First-principles data

[HSE06, on the structure from r²SCAN] B-type Gd₂O₃: high-frequency dielectric constant (HSE06) = 4.05; vs experiment: Gd2O3 (Ia-3): electronic permittivity = 4.41 (square of refractive index)